Simulation summary

Task: estimate the DFT-r2SCAN result for Li₈AuIn₂ (space group R3̄m).
Answer: unscreened plasma energy of free electrons 5.07 eV, least unscreened plasma energy over polarisations 4.17 eV, lowest plasmon 2.90 eV, width of clear window above plasmon 0.00 eV, plasmonic quality −ε1/ε2 at 633 nm 2.1 and sunlight absorbed by an opaque piece 25 %